{"compound": "Ba2SrAs4", "space_group": "Fdd2, orthorhombic", "system": "As vacancy (V_As), Wyckoff position 16b at (0.09, 0.33, 1.0), most favourable chemical potential limit for the defect", "method": "r2SCAN+rVV10 with HSE06 band edges", "remark": "further charges may be stable", "formation energy with Fermi level in mid gap [eV]": 0.90}